Computed values

Compound; Symmetry; Theory; Computed excess of the least direct gap over the band gap in TASK [eV]
AlLaF6; R-3m, No. 166; TASK; 0.05
TiZn2Ba2N4; P4_2/mcm, No. 132; TASK; 0.80
CaBa2O3; P-3m1, No. 164; TASK; 0.13